| Crystal | Symmetry | Case | Theory | Remark | Result |
|---|---|---|---|---|---|
| columbite-type magnesium metavanadate | - | H_i | DD-RSH-CAM | - | (0/+1) level relative to the valence band maximum 2.24 eV; donor ionization energy (0/+1) 2.24 eV |
| film of hexagonal TiSe(10-10) on hexagonal Zr(10-10) | - | - | r2SCAN+rVV10 | - | interface separation energy 2.54 J m⁻²; shortest nearest-neighbour distance across the interface 2.56 Å; ΔΦ (TiSe relative to Zr) 0.15 eV |
| trigonal AsP | P-3m1 | pressurized to 6 GPa | DFT (LDA) | - | lowest zone-center optical phonon frequency (negative if imaginary) 65.19 cm⁻¹ |
| C11H14Cl2N2Sn | P-1 | - | r2SCAN+rVV10 | - | energy above the ground-state hull 163 meV/atom; E_coh 4.62 eV/atom; calculated density 1.86 g/cm^3; SOC-corrected formation energy -0.183 eV/atom |
| MnRu4 | R-3m | - | DFT (r2SCAN) | - | calculated density 11.29 g/cm^3; E_hull (compound itself excluded from the hull) 22 meV/atom; E_coh 5.71 eV/atom; Fermi-level density of states 0.78 per eV per atom |
| Hf2Cr3Ir | P63/mmc | - | DFT (r2SCAN) | - | EFG tensor eigenvalue Vzz for Cr 1.29 ×10²¹ V/m²; quadrupole asymmetry parameter for chromium 0.70 |
| monoclinic Sr2ZnBiP | P21/m | - | r2SCAN+rVV10 | - | Sr-projected mean phonon frequency 103 cm⁻¹; Zn-projected mean phonon frequency 137 cm⁻¹; Bi-projected mean phonon frequency 70 cm⁻¹; P-projected mean phonon frequency 244 cm⁻¹ |
| monoclinic Ag5S2Cl | C2/m | - | PBE0-1/3 | - | computed E_gap 3.1 eV |
| orthorhombic tantalum(V) nitride | - | Mo_Ta, Wyckoff position 8f (0, 0.13, 0.56) | hybrid DFT (HSE06) | - | (0/+1) level relative to the valence band maximum 1.69 eV; donor ionization energy (0/+1) 0.55 eV; acceptor ionization energy (-1/0) 1.97 eV; (-1/0) level's depth below the conduction band minimum 0.26 eV |
| rhombohedral TiAs2S6 | R3 | +1.5% isotropic strain within the (0001) plane | DFT (r2SCAN) | - | computed E_gap 1.6 eV |
| tetragonal Fe3Co3Ni | I4mm | - | PBEsol+DMFT | - | maximum long-time d-shell magnetic moment in the paramagnetic phase 2.091 μB; maximum equal-time d-shell moment 2.531 μB |
| monoclinic Y2Ag2SeS3 | Cm | - | hybrid DFT (HSE06) | - | electronic dielectric constant 6.67; refractive index 2.58; linear birefringence 0.127; R (below Eg) 0.195; electronic polarizability αe 28.2 Å³ per formula unit |
| tetragonal Zr2TiPd4Sb4 | I-42m | n-type conduction | HSE06 + spin-orbit coupling | - | thermopower at 300 K for a doping level of 1e+18 cm⁻³ -457 μV/K; thermopower at 300 K for a doping level of 1e+19 cm⁻³ -277 μV/K; thermopower at 300 K for a doping level of 1e+20 cm⁻³ -154 μV/K; thermopower at 300 K for a doping level of 1e+21 cm⁻³ -65 μV/K |
| orthorhombic Li2La2Si3 | Cmcm | - | r2SCAN + spin-orbit coupling | The undoped crystal's own electrons and holes change the coefficient by 10 μV/K or more up to 10²⁰ per cm³ at 300 K, up to 10²¹ at 600 K and up to 10²¹ at 900 K, and the second set's often at heavier doping and lower temperature too. Those values, of which some even have their sign reversed, hang on the overlap, and on giving electrons and holes the same relaxation time. r2SCAN can close a real gap. HSE06 gives these bands no gap | intrinsic c-axis conductivity normalised by the relaxation time τ at 300 K 63 ×10¹⁸ per Ω m s; intrinsic c-axis conductivity normalised by the relaxation time τ at 600 K 70 ×10¹⁸ per Ω m s; intrinsic c-axis conductivity normalised by the relaxation time τ at 900 K 76 ×10¹⁸ per Ω m s |
| cubic thallium dodecahydro-closo-dodecaborate | Fm-3 | - | DFT (r2SCAN) | - | largest phonon frequency in the Brillouin zone 2578 cm⁻¹; average phonon wavenumber 961 cm⁻¹; Debye temperature from the mean lattice vibrational frequency 1843 K; widest gap in the phonon density of states 1443 cm⁻¹; zero-point energy correction 178.7 meV/atom; cv at 298 K 0.454 J g⁻¹ K⁻¹ |
| monoclinic La2Ni2O5 | C2/c | - | PBEsol+U | without LO-TO splitting | maximum zone-center phonon frequency (no LO-TO splitting) 671 cm⁻¹ |